Computed values

Formula & Space group & Theory & Unit cell volume [Å³] & Number of formula units Z \\
\hline
Cu5AgSn2 & Pmm2 & MACE-MPA-0 (machine-learned potential) & 122.4 & 1 \\